Calculated properties

MnN3SrZr (P21/m) by r2SCAN meta-GGA => bulk-to-shear modulus ratio 1.34, speed of sound (longitudinal) 5.57 km/s, transverse wave speed cT 3.41 km/s, average speed of sound 3.76 km/s, Debye temperature 450 K, minimum lattice thermal conductivity κ_min 1.1 W/mK
KNiAl2(PO4)3·2H2O (C2/c), at 300 kelvin by r2SCAN+U => lattice thermal conductivity κL for 100 nm grains 1.8 W/mK, ρc_v 2.25 MJ/(m³ K)
SrInIrO6 (P-31c) by r2SCAN meta-GGA => strontium electric field gradient (Vzz) -0.93 ×10²¹ V/m², strontium electric field gradient (EFG) asymmetry parameter 0.01, absolute value of the nuclear quadrupole coupling constant of strontium 6.86 MHz, highest zero-field quadrupole resonance frequency of the Sr nuclei 1.14 MHz, indium electric field gradient (Vzz) 5.92 ×10²¹ V/m², indium electric field gradient (EFG) asymmetry parameter 0.00
Y3TaO7(010)/ZnGeN2(010) interface by r2SCAN+rVV10 => work of separation (WoS) 1.43 J/m^2, shortest nearest-neighbour distance across the interface 1.78 Å, interfacial dipole energy -0.57 eV
Al6TaTi4W (C2/m) by MACE-MPA-0 (machine-learned potential) => bulk modulus B0 152 GPa
AlNTi2 MAX phase by r2SCAN meta-GGA => Ti RMS displacement per axis at 298 K 0.055 Å, Al RMS displacement per axis at 298 K 0.077 Å, N RMS displacement per axis at 298 K 0.060 Å
(FexIn1−x)2O3 (x = 0.375) (R-3c), random substitutional alloy by r2SCAN+U => energy of mixing 40.8 meV/atom, interaction parameter Ω 0.436 eV per shared site, D_calc 6.58 g/cm3, excess volume over the linear Vegard interpolation between end members 0.5 %
Ni2TeY6 (Immm) by r2SCAN meta-GGA => worst-axis resistivity scaling figure of merit ρ0 × λ 53.2 ×10⁻¹⁶ Ω m²